DFT results

Q: What does r²SCAN give for Ag2NiTi2S6 (P-31m)?
A: The electron density of states mass is 5.0 m_e, the effective density of conduction states at 300 K is 2.8e+20 per cm³, the distance to the next conduction band of its spin is 0.01 eV, the hole mass is 1.8 m_e, the hole density of states mass is 4.7 m_e and the effective density of valence states at 300 K is 2.6e+20 per cm³.

Q: What does r2SCAN+rVV10 give for RbLiBe2Br6 (R-3)?
A: The electron density of states mass is 0.39 m_e, the effective density of conduction states at 300 K is 6e+18 per cm³, the distance to the next conduction band is 0.28 eV, the hole mass is 8.8 m_e, the hole density of states mass is 20 m_e and the effective density of valence states at 300 K is 2.3e+21 per cm³.

Q: What does r2SCAN+rVV10 give for Cs2Ag2ZrS4 (C222)?
A: The electron density of states mass is 0.60 m_e, the effective density of conduction states at 300 K is 1.2e+19 per cm³, the distance to the next conduction band is 0.61 eV, the hole mass is 1.0 m_e, the hole density of states mass is 2.5 m_e and the effective density of valence states at 300 K is 1e+20 per cm³.

Q: What does r2SCAN+U give for Sr3YFeO6 (R-3c)?
A: The electron density of states mass is 20 m_e, the effective density of conduction states at 300 K is 2.2e+21 per cm³, the distance to the next conduction band of its spin is 0.22 eV, the hole mass is 25 m_e, the hole density of states mass is 17 m_e and the effective density of valence states at 300 K is 1.7e+21 per cm³.

Task: estimate the r2SCAN+rVV10 result for Na3Ce2NpTe6 (C2/m).
Answer: electron density of states mass 2.3 m_e, effective density of conduction states at 300 K 8.5e+19 per cm³, distance to the next conduction band of its spin 0.00 eV, distance to the conduction bottom of the other spin 0.29 eV, hole density of states mass 19 m_e and effective density of valence states at 300 K 2e+21 per cm³

Task: estimate the r2SCAN+rVV10 result for TlNpH2Cl8 (P-1).
Answer: electron density of states mass 11 m_e, effective density of conduction states at 300 K 8.8e+20 per cm³, distance to the next conduction band of its spin 0.01 eV, hole density of states mass 16 m_e, effective density of valence states at 300 K 1.6e+21 per cm³ and distance to the next valence band of its spin 0.28 eV

Q: What does r2SCAN+rVV10 give for Na3CdIn3Br8 (R-3m)?
A: The electron density of states mass is 0.59 m_e, the effective density of conduction states at 300 K is 1.1e+19 per cm³, the distance to the next conduction band is 0.29 eV, the hole mass is 0.84 m_e, the hole density of states mass is 1.5 m_e and the effective density of valence states at 300 K is 4.5e+19 per cm³.

Q: What does r2SCAN+rVV10 give for barium hexaselenohypodiphosphate (R-3)?
A: The electron density of states mass is 0.37 m_e, the effective density of conduction states at 300 K is 5.6e+18 per cm³, the distance to the next conduction band is 0.35 eV, the hole mass is 0.79 m_e, the hole density of states mass is 4.6 m_e and the effective density of valence states at 300 K is 2.5e+20 per cm³.

Q: What does r2SCAN+rVV10 give for C12H14N2O10U (P-1)?
A: The electron density of states mass is 26 m_e, the effective density of conduction states at 300 K is 3.3e+21 per cm³, the distance to the next conduction band is 0.00 eV, the hole mass is 14 m_e, the hole density of states mass is 9.2 m_e and the effective density of valence states at 300 K is 7e+20 per cm³.

Task: estimate the r²SCAN result for FrCr5Se8 (C2/m).
Answer: electron density of states mass 1.7 m_e, effective density of conduction states at 300 K 5.5e+19 per cm³, distance to the next conduction band of its spin 0.20 eV, distance to the conduction bottom of the other spin 0.82 eV, hole mass 1.6 m_e and hole density of states mass 2.4 m_e

Task: estimate the r2SCAN+rVV10 result for C16H10BrF3N2O (P-1).
Answer: electron density of states mass 10 m_e, effective density of conduction states at 300 K 8.4e+20 per cm³, distance to the next conduction band 0.03 eV, hole mass 22 m_e, hole density of states mass 14 m_e and effective density of valence states at 300 K 1.3e+21 per cm³

Task: estimate the r2SCAN+rVV10 result for Fr2LiDyI6 (Fm-3m).
Answer: electron density of states mass 3.5 m_e, effective density of conduction states at 300 K 1.6e+20 per cm³, distance to the next conduction band 0.00 eV, hole mass 1.2 m_e, hole density of states mass 4.9 m_e and effective density of valence states at 300 K 2.7e+20 per cm³

Task: estimate the r²SCAN result for BaCaMo2O8 (I-4m2).
Answer: electron density of states mass 1.2 m_e, effective density of conduction states at 300 K 3.4e+19 per cm³, distance to the next conduction band 0.46 eV, hole mass 3.1 m_e, hole density of states mass 12 m_e and effective density of valence states at 300 K 1.1e+21 per cm³

Q: What does r2SCAN+rVV10 give for C4H14Cl2N2OV (C2/c)?
A: The electron density of states mass is 8.9 m_e, the effective density of conduction states at 300 K is 6.6e+20 per cm³, the distance to the next conduction band of its spin is 0.00 eV, the distance to the conduction bottom of the other spin is 0.47 eV, the hole mass is 11 m_e and the hole density of states mass is 9.0 m_e.

Task: estimate the r2SCAN+U result for ZnNiSnO4 (Imma).
Answer: electron density of states mass 0.27 m_e, effective density of conduction states at 300 K 3.6e+18 per cm³, distance to the next conduction band of its spin 2.03 eV, hole mass 2.2 m_e, hole density of states mass 5.3 m_e and effective density of valence states at 300 K 3.1e+20 per cm³

Q: What does r2SCAN+rVV10 give for Rb2GeBr5Cl (I4mm)?
A: The electron density of states mass is 0.35 m_e, the effective density of conduction states at 300 K is 5.3e+18 per cm³, the distance to the next conduction band is 4.42 eV, the hole mass is 1.3 m_e, the hole density of states mass is 2.6 m_e and the effective density of valence states at 300 K is 1.1e+20 per cm³.